Simulation summary

WSb₁₄O₂₄ (space group #1) / HSEsol / calculated smallest valence-to-conduction band separation at the same k-point: 3.90 eV / calculated electronic band gap Eg with SOC included: 3.78 eV / calculated density: 5.55 g/cm^3 / energy relative to competing phases: 71 meV atom⁻¹
Na5Tm4Si4O16F (space group I-4) / r2SCAN (remark: signs depend on the cell's orientation) / piezoelectric tensor component e14: -0.07 C/m² / piezoelectric tensor component e15: -0.01 C/m² / piezoelectric tensor component e31: -0.35 C/m² / piezoelectric tensor component e36: -0.05 C/m²
Pt₂NbTa₅ (space group #115) / r2SCAN / ΔEf: -0.5 eV/atom
Al₆PtSi₂ (space group #189) / r2SCAN / interband ε2 at 0.5 eV: 59 / interband ε2 at 0.75 eV: 46 / interband ε2 at 1 eV: 37 / interband ε2 at 1.25 eV: 35 / interband ε2 at 1.5 eV: 35 / interband ε2 at 2 eV: 48
BiPb₂LiO₄ (space group #59) / r2SCAN+rVV10 / E_above_hull: 77 meV atom⁻¹ / E_coh: 4.10 eV/atom / calculated density: 7.65 g/cm^3 / spin-orbit-corrected formation energy per atom: -1.273 eV/atom
Pm-3m BaSnO3(100) on P4/nmm NdSF(001) / r2SCAN+rVV10 / work of separation W_sep: 1.03 J m-2 / shortest film–substrate distance: 2.64 Å / interface dipole (ID): -1.15 eV
BiCdNi (space group #216) / r2SCAN / G-modulus: 33 GPa / Young's modulus (Y): 87 GPa
Zr₂K₂O₅ (space group #52) / r2SCAN / hole effective mass along a: 12 mₑ
Sr2Ge2Se5 (space group P21/c) / r2SCAN+rVV10 shifted to the HSE06 gap / RI (long-wavelength limit): 2.63 / ion-clamped dielectric constant: 6.91 / n at 589 nm: 2.92 / Δn (long-wavelength limit): 0.034 / optical anisotropy Δn (589 nm): 0.096 / direct optical absorption onset E_onset at 1 μm⁻¹: 2.39 eV
TiZnBaF₇ (space group #14) / r2SCAN+U / occupation n_2p per F atom: 5.7 / band center ε_2p − E_VBM of occupied F states: -5.58 eV
monoclinic ZrO2 (space group P21/c), Sr on Zr's site next to Ta on Zr's site / r2SCAN (remark: the host may rearrange around Sr_Zr–Ta_Zr(+1)) / metastable E(0/+) - E_VBM: 0.34 eV
barite-type barium selenate / HSE06+D3 / magnetic moment: 0.0 μ_B/atom
Rb₂TeBr₄I₂ (101) surface (space group #87), 19.1 Å film / r2SCAN / calculated band gap Eg: 2.0 eV
InN(10-10)/Ta₃N₅(110) / r2SCAN+rVV10 with HSE06 band edges / VBO (InN − Ta₃N₅): -0.0683 eV / CBO (InN − Ta₃N₅): -1.62 eV
RuLaBa₂O₆ (space group #2), at 16 GPa / AM05 (remark: not the ground state) / magnetic moment: 0.3 μ_B/atom
NaYSTe (space group #160) / PBEsol / volume: 27 Å^3/atom
C10H6Te2 (space group P-1) / r2SCAN+rVV10 / E_above_hull: 300 meV atom⁻¹ / E_coh: 5.15 eV/atom / calculated density: 2.82 g/cm^3 / spin-orbit-corrected formation energy per atom: 0.195 eV/atom
Mg3WO6 (space group P21/c) / r2SCAN / volume: 10 Å^3/atom
Ga₂AlAu₃Se₆ (space group #12) / HSEsol / calculated band gap Eg: 1.1 eV
Hf₃S₂SeTe₃ (space group #146) / HSEsol / calculated band gap Eg: 0.2 eV
Hf₂₁C₁₅Bi₁₂O (space group #157), no spin / r2SCAN / calculated band gap Eg: 0.0 eV
MgSrBaTe₃ (space group #62) / r2SCAN+rVV10 / occupation n_5p per Ba atom: 6.0 / band center ε_5p − E_VBM of occupied Ba states: -12.83 eV / occupation n_5s per Te atom: 1.9 / band center ε_5s − E_VBM of occupied Te states: -9.94 eV / occupation n_5p per Te atom: 5.4 / band center ε_5p − E_VBM of occupied Te states: -1.50 eV
Ga₃NbSc₄ (space group #140) / r2SCAN / modulus of the niobium nuclear quadrupole coupling e²Qq/h: 104 MHz / maximum niobium nuclear quadrupole resonance (NQR) frequency: 17.3 MHz
WLa₃O₇ (space group #11) / r2SCAN+U / average Bader volume of La: 18.3 Å3 / average Bader volume of W: 9.7 Å3 / average Bader volume of O: 14.1 Å3
Y₁₃Gd₃O₂₄ (space group #1) / HSE06, on the structure from r2SCAN, of the electrons alone, at long wavelengths / Δn: 0.001 / n: 1.894
K2CoBr2Cl4 (space group C2/m) / r2SCAN+U+rVV10 / magnetization: 0.052 T / Fermi-level spin polarization: 63 %
V₄NbHf (space group #216) / r2SCAN / interband ε2 at 3 eV: 18 / interband ε2 at 5 eV: 9.1
HgTl₂GeSe₄ (space group #121) / r2SCAN+rVV10 / ΔEf: -0.4 eV/atom
MnMgCaF₆ (10-11) surface (space group #163), outermost layer F (out of MgF), subsurface F, Mn and MgF, from the bulk band edges / HSE06 / VBM depth below vacuum: 7.7 eV
InPt₄Ce (space group #216), +2% biaxial strain in the (001) plane, other dimensions held / HSE06 / total energy per atom referenced to zero strain: 17.49 meV atom⁻¹ / ⟨σ∥⟩ (tension positive): 7.225 GPa
magnesium silicon phosphide (space group #33), vacancy on the Si sublattice / r2SCAN with HSE06 band edges (remark: further charges may be stable) / zero-phonon line energy E_ZPL for capture of an electron by the defect with charge +1: 1.78 eV / reorganisation energy λ for electron capture by a centre of charge +1: 0.74 eV / emission peak energy for radiative electron capture in charge state +1: 1.03 eV / full width at half maximum of the emission band at 300 K for electron capture at charge +1: 0.48 eV
UMn₂Na₂Se₆ (space group #12) / r2SCAN+rVV10 / average net Bader charge per Na atom: 0.85 e / average net Bader charge per Mn atom: 1.20 e / average net Bader charge per U atom: 1.99 e / average net Bader charge per Se atom: -1.01 e